At the HISS level, orthorhombic Fe6 Hf1 Sn3 Ti2 in No. 71 shows a volume of 14 Å³ per atom.